Simulation summary

Q: What does PET-OMAD-S (machine-learned potential) give for trigonal InCuS2 (P3m1)?
A: The cell volume (4 atoms) is 75.52 Å³.

Task: estimate the r2SCANh result for gurimite (barium orthovanadate).
Answer: cell volume (hexagonal axes) 616.2 Å³ and number of atoms in the cell 39

Q: What does DFT-LDA give for tetragonal Ga2SSe2 (I4_1md)?
A: The cell volume V is 525.6 Å³ and the number of formula units Z is 4.

Q: What does r²SCAN give for orthorhombic LiCu3S2 (Ibam)?
A: The unit cell volume (24 atoms) is 427.4 Å³.

Q: What does r²SCAN give for rhombohedral Ta5AlSiC3 (R3m)?
A: The cell volume (hexagonal axes) is 402.3 Å³ and the number of formula units Z is 3.

Task: estimate the HSE12 result for tetragonal Cu2InMnSe4 (I-42m).
Answer: unit-cell volume 381.5 Å³ and number of formula units Z 2

Task: estimate the r²SCAN result for monoclinic Au4TlPbSb2 (Pm).
Answer: volume of the conventional unit cell 208.2 Å³ and number of atoms in the cell 8

Task: estimate the PET-MAD-S 1.6+D3(BJ) (machine-learned potential) result for monoclinic C2CdN2Se2 (P2_1/c).
Answer: volume of the conventional unit cell (Z = 2) 282.1 Å³

Q: What does r2SCAN+rVV10 give for monoclinic Fe2Ga5Al (C2/m)?
A: The unit cell volume is 490.6 Å³, the number of formula units Z is 4 and the volume per atom is 15.33 Å³.

Task: estimate the HSE result for monoclinic Ag2In2STe3 (C2).
Answer: unit-cell volume 505.4 Å³ and number of formula units Z 2

Q: What does r2SCAN+rVV10 give for orthorhombic SnPSe (Pnna)?
A: The unit cell volume is 665.0 Å³ and the number of formula units Z is 8.

Q: What does r²SCAN give for monoclinic Ca2ZrSnS6 (P2_1/c)?
A: The volume of the unit cell is 445.1 Å³ and the number of formula units Z is 2.